{"formula": "Y2MgSe4", "sg": "Fd-3m", "xc": "HSE06", "theoretical min. direct gap [eV]": 2.18}
{"formula": "orthorhombic Tl2BiF5 (thallium bismuth fluoride)", "sg": "Immm", "xc": "HSE06", "theoretical min. direct gap [eV]": 4.74, "theoretical band gap including spin-orbit coupling [eV]": 3.95, "theoretical smallest same-k valence-to-conduction gap with SOC [eV]": 3.96}